First-principles data

Q: What does r2SCAN meta-GGA give for Ca3H5Cl in Cmcm?
A: The total magnetic moment is 0.00 μB/formula unit.

Task: estimate the r2SCAN+rVV10 result for RaLa24As23 in C2.
Answer: total magnetic moment 0.00 μB/formula unit